trigonal Bi2SnSb2 (space group P-3m1), start: r²SCAN; G₀W₀@r²SCAN; hot-electron lifetime at 2 eV (G0W0) 9.2 fs; mean free path for inelastic scattering of 2 eV electrons at the G0W0 level 10.1 nm; G0W0 hole lifetime at 2 eV 9.9 fs; hole IMFP at 2 eV (G0W0) 8.0 nm; mean free path for inelastic scattering of 5 eV electrons at the G0W0 level 1.8 nm
orthorhombic V2MnCs2O6Br2 (space group Cmm2); r²SCAN+U; C44 15.9 GPa; C55 2.3 GPa; C66 19.9 GPa
monoclinic SnMnS4 (space group P2/m), ferromagnetic (010) planes stacked antiferromagnetically; BEEF-vdW; largest local spin magnetic moment μ_spin 2.945 Bohr magnetons
LiCu5Mg3Zn4Al4Se16 (space group P1); HSE06; calculated energy gap 2.07 eV
GeO2 (0001) (quartz structure) covered by Au (111); r²SCAN+rVV10 (remark: this method failed a lab check: a work of adhesion's change between two substrates); work of separation 0.420 J m⁻²; work of adhesion (capped at twice the metal surface energy) 0.424 J m⁻²; equilibrium contact angle 131 degrees
monoclinic Ga2Ge2O7 (space group P21/c); r2SCAN; C11 230 GPa; C12 108 GPa; C13 80.8 GPa; C22 196 GPa; C23 67.5 GPa; C33 169 GPa
trigonal bismuth(III) selenide (space group P-31c); vdW-DF3-opt2; net spin moment 0.00 μ_B/atom
orthorhombic InPtMgCa (space group Cmc21); r2SCAN; ΔE_f -0.80 eV/atom